crystal, space group, functional, remark, magnetic moment [μB/formula unit]
NiPd, P63/mmc, GGA-PBEsol, another spin order may be lower, 1.04
Cs2PdBr4, I4/mmm, r²SCAN+rVV10, -, 0.00
tetragonal Ni3P, -, r²SCAN+D3, -, 0.00
Cs2KTiF6, Fm-3m, optB86b-vdW+SOC, -, 1.0
Gd4OsCl4, C2/c, r²SCAN+rVV10, -, 0.00
Sr2CoOsO6, I4/m, r²SCAN+rVV10, other calculations of this phase find no net moment, 5.24
Al3Ge2, P4132, r²SCAN, -, 0.00
Cr2BF9, P4132, r²SCAN+U+rVV10, the magnetic order is undecided, 6.0
LuZnBe(PO4)F4, Cm, r²SCAN, -, 0.00
inverse spinel NiFe2O4, Imma, r²SCAN+D4, -, 2.00
SrCaS2, R-3m, r²SCAN+rVV10, -, 0.00
Co4PtCu, Pmm2, GGA-PBEsol, another spin order may be lower, 6.98
V2O3(OH)2, C2/m, r²SCAN+rVV10, -, 2.00
pyrite-type MnTe2, Pa-3, RPBE, in its own antiferromagnetic order, 0.00
RhCoRu2Ni2, Cm, r²SCAN+rVV10, another spin order may be lower, 4.70
La2NiHfO6, R-3, GGA-PBEsol, not the ground state, 2.0